DFT results

Sr2HfTiO6 in P4/mmm was studied in DFT-PBEsol, where its conventional cell volume equals 127.8 Å³, its number of formula units Z equals 1 and its volume per atom equals 12.78 Å³. Within DFT-r2SCAN, C15 LuIr$_{2}$ is found to have a unit cell volume (Z = 8) of 415.7 Å³. Within AM05, SnSe$_{2}$O$_{6}$ in Pa$\bar{3}$ is found to have a unit cell volume of 573.7 Å³ and a number of atoms in the cell of 36. Within BLYP, Hf$_{3}$NbN$_{4}$ in Pmmm is found to have a volume of the unit cell (Z = 1) of 95.61 Å³ and a volume per atom of 11.95 Å³.